Calculated properties

CuSbTe<sub>2</sub> (P-4m2, no. 115) by GGA-PBEsol => unit cell volume (4 atoms) 128.0 Å³
MnInAs (P4/nmm, no. 129) by r²SCAN => conventional cell volume (Z = 2) 142.3 Å³
rock-salt ZrN (Fm-3m) by GGA-PBE => unit cell volume 97.09 Å³, number of formula units Z 4, volume per atom 12.14 Å³
Ta<sub>2</sub>AsP (Pmc2<sub>1</sub>, no. 26) by HSE06 => conventional cell volume 134.2 Å³, number of formula units Z 2
Zr<sub>2</sub>Co<sub>3</sub> (Immm, no. 71) by r²SCAN => volume of the unit cell (10 atoms) 154.1 Å³
HfZrTi<sub>2</sub>O<sub>8</sub> (I-4, no. 82) by GGA-PBE => unit cell volume 262.4 Å³, number of atoms in the cell 24
Ge<sub>3</sub>NO<sub>4</sub>F<sub>3</sub> (R3, no. 146) by r2SCAN+rVV10 => cell volume V (hexagonal axes) 514.8 Å³, number of formula units Z 3
Ti<sub>3</sub>Ru<sub>2</sub>Ir<sub>3</sub>Si<sub>2</sub>O<sub>20</sub> (Cmmm, no. 65) by r2SCAN+U => cell volume V (60 atoms) 596.4 Å³
SnMoTe<sub>4</sub> (P2<sub>1</sub>/m, no. 11) by r2SCAN+rVV10 => unit cell volume 345.1 Å³, number of formula units Z 2
AgCu<sub>2</sub>Ga (P4/mmm, no. 123) by r²SCAN => conventional cell volume (Z = 1) 54.98 Å³
ThZr<sub>3</sub>N<sub>4</sub>I<sub>4</sub> (I4mm, no. 107) by rev-vdW-DF2 => conventional cell volume 555.0 Å³, number of formula units Z 2
CsRbLi<sub>2</sub>ZrSe<sub>4</sub> (P2, no. 3) by HSE06 => cell volume (Z = 1) 286.0 Å³, volume per atom 31.77 Å³
Al2CO (Pna21) by r2SCAN+rVV10 => unit cell volume 177.1 Å³, number of formula units Z 4
SbAs<sub>5</sub>S<sub>3</sub>Se<sub>6</sub> (Cm, no. 8) by r2SCAN+D3(BJ) => unit cell volume (Z = 2) 704.5 Å³
TiPtSi<sub>2</sub> (Pmn2<sub>1</sub>, no. 31) by SevenNet-l3i5 (machine-learned potential) => volume of the conventional unit cell 118.5 Å³, number of formula units Z 2
MgB<sub>2</sub>C<sub>2</sub> (Pnnm, no. 58) by MACE-MPA-0 (machine-learned potential) => cell volume 91.36 Å³, number of atoms in the cell 10
TiW<sub>6</sub> (C2/m, no. 12) by SevenNet-l3i5 (machine-learned potential) => cell volume V 227.4 Å³, number of atoms in the cell 14, volume per atom 16.25 Å³
SrZrSiO5 (C2/c) by r²SCAN => cell volume V (Z = 4) 432.3 Å³, volume per atom 13.51 Å³
FeVSb2O8 (Imm2) by r2SCAN+U => unit cell volume 265.4 Å³, number of formula units Z 2
Rb<sub>3</sub>VTe<sub>4</sub> (I-43m, no. 217) by r2SCAN+D3(BJ)-ATM => cell volume V (Z = 2) 655.2 Å³
SeTe<sub>2</sub> (P1, no. 1) by r2SCAN+D3(BJ) => unit cell volume 189.8 Å³, number of atoms in the cell 6
CoNi<sub>3</sub>W<sub>8</sub> (Pm-3m, no. 221) by GGA-PBE => cell volume (12 atoms) 193.0 Å³, volume per atom 16.09 Å³
MnGa<sub>2</sub>S<sub>2</sub>Se<sub>2</sub> (P1, no. 1) by r2SCAN+rVV10 => unit cell volume 161.1 Å³, number of formula units Z 1
Zr<sub>3</sub>TiB<sub>2</sub> (Cm, no. 8) by optB88-vdW => conventional cell volume (12 atoms) 190.8 Å³
LaMoO<sub>3</sub> (Cmcm, no. 63) by r2SCAN+U => volume of the unit cell (Z = 4) 265.4 Å³
W<sub>4</sub>MoO<sub>12</sub> (P1, no. 1) by r2SCAN+U => cell volume 425.3 Å³, number of atoms in the cell 34, volume per atom 12.51 Å³
Ca<sub>2</sub>MgPbGe<sub>2</sub> (I-4, no. 82) by GGA-PBEsol => volume of the conventional unit cell (24 atoms) 663.9 Å³
Ta<sub>8</sub>Si (I4/mmm, no. 139) by HSE12 => unit cell volume 316.2 Å³, number of atoms in the cell 18
BaPdAgGa (R3m) by LDA => volume of the conventional unit cell (hexagonal axes) 279.3 Å³, number of formula units Z 3, volume per atom 23.28 Å³
MgAl<sub>2</sub>Se<sub>4</sub> (R-3m, no. 166) by r²SCAN => unit cell volume (hexagonal axes) 517.6 Å³, number of formula units Z 3
GeSi5 (C2/m) by LDA => cell volume V (24 atoms) 483.4 Å³
CoZnTe<sub>2</sub> (R-3m, no. 166) by GGA-PBEsol => volume of the conventional unit cell (hexagonal axes) 241.4 Å³, number of formula units Z 3, volume per atom 20.11 Å³